First-principles data

Task: estimate the r²SCAN result for IrCo₃ (Pmm2).
Answer: Co 3d projected DOS at the Fermi level (states/eV per Co atom) 0.80 and Ir 5d projected DOS at the Fermi level (states/eV per Ir atom) 0.74

Task: estimate the r²SCAN result for Sc4GeC2Sb (P-6m2).
Answer: Sc 3d projected DOS at the Fermi level (states/eV per Sc atom) 0.40, Ge 4s projected DOS at the Fermi level (states/eV per Ge atom) 0.017, Ge 4p projected DOS at the Fermi level (states/eV per Ge atom) 0.34, C 2p projected DOS at the Fermi level (states/eV per C atom) 0.015, Sb 5s projected DOS at the Fermi level (states/eV per Sb atom) 0.014 and Sb 5p projected DOS at the Fermi level (states/eV per Sb atom) 0.31